crystal; symmetry; system; method; remark; result
AlGaIn2Te6; P1, No. 1; -; EV93; -; harmonic average of the effective mass of holes over crystal directions 0.305 m_e
BaGaAlSe4; P4/nbm; -; GGA-PBEsol; -; "harmonic average of the effective mass of holes over crystal directions 0.584 m_e; isotropic shear modulus μ (Hill approximation) 16.66 GPa; Young's modulus (Voigt–Reuss–Hill average) 42.24 GPa; elastic constant C11 49.83 GPa; elastic constant C12 16.94 GPa; elastic constant C13 16.45 GPa"
Ba2BiFO3; P4/nmm, No. 129; -; r²SCAN; -; harmonic average of the effective mass of holes over crystal directions 0.267 m_e
Rb3Te4V; I-43m, No. 217; -; r²SCAN; -; "harmonic average of the effective mass of holes over crystal directions 0.820 m_e; elastic constant C11 26.79 GPa; elastic constant C12 4.79 GPa; elastic constant C44 -3.23 GPa"
GaInTe5; I-4, No. 82; -; GGA-PBEsol; -; "harmonic average of the effective mass of holes over crystal directions 0.290 m_e; isotropic shear modulus μ (Hill approximation) 17.05 GPa; Young's modulus (Voigt–Reuss–Hill average) 40.26 GPa; maximum zone-centre vibrational frequency of the computational cell 207.8 1/cm; mixing enthalpy with respect to I4/m Ga2Te5 and I4/m In2Te5 4.806 meV/atom; Poisson's ratio (Voigt–Reuss–Hill average) 0.180"
Al2As7Ga4In; R3m, No. 160; -; r²SCAN; -; harmonic average of the effective mass of holes over crystal directions 0.212 m_e
Ca3SeSiC2; Cmmm; -; HSE; -; "harmonic average of the effective mass of holes over crystal directions 0.746 m_e; maximum zone-centre vibrational frequency of the computational cell 1133 1/cm"
Pb2SeS; P-4m2; -; r²SCAN; doubtful; harmonic average of the effective mass of holes over crystal directions 0.589 m_e
CdMnTe2; Pmm2, No. 25; -; r²SCAN; not the ground state; "harmonic average of the effective mass of holes over crystal directions 0.232 m_e; largest single-site spin moment (m_max) 4.606 μ_B"
W3MoSe6Te2; Pmm2; +2.25% shear strain between [010] and [001]; r2SCAN+D3(BJ); -; "harmonic average of the effective mass of holes over crystal directions 0.603 m_e; strain-induced change in total energy 0.604 meV/atom; shear component of the stress tensor 0.372 GPa"
F3In2; C2/m, No. 12; -; GGA-PBEsol; -; harmonic average of the effective mass of holes over crystal directions 0.787 m_e
HfS4Te; C2/m, No. 12; -; r2SCAN+D3(BJ); -; harmonic average of the effective mass of holes over crystal directions 0.272 m_e